Computed values

Task: estimate the r²SCAN+rVV10 result for NaCaBrCl2 (space group P2_1/m).
Answer: volume 28.5 Å³ per atom

Task: estimate the r²SCAN result for GaZrS (space group P4/nmm).
Answer: volume 17.9 Å³ per atom

Q: What does HSE06 give for Li2Zn2Mo2O9 (space group P-3c1)?
A: The volume is 10.4 Å³ per atom.

Task: estimate the HSE06 result for full-Heusler NbFe2Al (space group Fm-3m).
Answer: volume 12.5 Å³ per atom